Calculated properties

| Crystal | Space group | Functional | Remark | Result |
|---|---|---|---|---|
| La2Bi | I4/mmm | PET-OMAD-S (machine-learned potential) | - | cell volume V 396.7 Å³; number of formula units Z 4 |
| KYbAsS4 | P21/m | r2SCAN+rVV10 | - | cell volume V 350.4 Å³; number of formula units Z 2 |
| CsMnPuF6 | P312 | r2SCAN+U | - | cell volume V (9 atoms) 197.5 Å³ |
| W3Si4 | I4/mmm | revTPSS | - | cell volume V 190.4 Å³; number of formula units Z 2 |
| MgPb2SnS4 | C2/m | MACE-MPA-0 (machine-learned potential) | - | cell volume V 389.2 Å³; number of atoms in the cell 16 |
| ScBi2TiO6 | R3 | PET-MAD-S 1.6 (machine-learned potential) | - | cell volume V (hexagonal axes) 387.9 Å³; number of atoms in the cell 30 |
| Y4Ni4Ga | C2/m | r2SCAN | - | cell volume V (Z = 2) 345.6 Å³ |
| In2NP | P3m1 | optB88-vdW | - | cell volume V 85.02 Å³; number of formula units Z 1; volume per atom 21.25 Å³ |
| CBrN | Pmmn | r2SCAN+rVV10 | doubtful: it relaxed to a cell whose proportions differ from the given one's by over 8% | cell volume V 126.5 Å³; number of atoms in the cell 6 |
| K3Tl2InI6 | C2/m | r2SCAN+rVV10 | - | cell volume V (24 atoms) 1022 Å³ |
| Rb3CoS3 | P6_3/m | r2SCAN | - | cell volume V (Z = 2) 504.0 Å³; volume per atom 36.00 Å³ |
| AgCdAlTe3 | Cm | HSE06+D3 | - | cell volume V (Z = 2) 367.6 Å³; volume per atom 30.63 Å³ |
| zirconium cobalt hydride | Cmcm | CHGNet 0.3.0 (machine-learned potential) | - | cell volume V (20 atoms) 160.6 Å³ |
| Au3Ag2 | C2/m | WC | - | cell volume V 171.7 Å³; number of atoms in the cell 10 |
| CoPt2Zn | P4mm | PBEsol | - | cell volume V (4 atoms) 53.69 Å³ |
| GaTaS2Se2 | Pm | r2SCAN+D3(BJ) | - | cell volume V 136.2 Å³; number of formula units Z 1 |
| cubic perovskite lanthanum ferrite | - | HSE06 | - | cell volume V (Z = 1) 60.22 Å³ |
| In3GaP4 | I-42m | HSE06 | - | cell volume V 387.7 Å³; number of formula units Z 2 |
| FeCo2Ni2 | I4/mmm | PBE | - | cell volume V 110.8 Å³; number of atoms in the cell 10 |
| yttrium tantalate | Cmc2_1 | r2SCAN | - | cell volume V 314.6 Å³; number of atoms in the cell 24 |
| Na2BaFe4F12 | Cm | PBE+U | - | cell volume V (Z = 2) 541.1 Å³ |
| CdSb2Se4 | C2/m | r2SCAN+rVV10 | - | cell volume V (Z = 2) 397.6 Å³ |
| TaIr3 | Pm-3n | PBE | - | cell volume V (Z = 2) 126.6 Å³ |
| ErPt2 Laves phase | - | MS2 | - | cell volume V 428.6 Å³; number of formula units Z 8 |